1. Ga4TeSe3 (P63mc): AMSET without the carriers' screening of phonons (r2SCAN's bands fitted to HSE06's, with spin-orbit coupling) μ$_e$ (AMSET, 300 K) 600 cm²/(V s), maximum n-type power factor at 300 K (AMSET) 6.7 μW/(cm K²), thermoelectric power from AMSET for 10¹⁹ electrons/cm³ at 300 K -118 μV/K, peak dimensionless figure of merit for electron carriers at 300 K with an assumed phonon thermal conductivity κ$_{ph}$ 0.13, μ$_e$ (AMSET, 300 K, second-best axis) 639 cm²/(V s), intrinsic electron–polar-phonon scattering rate at 300 K 17.0 per ps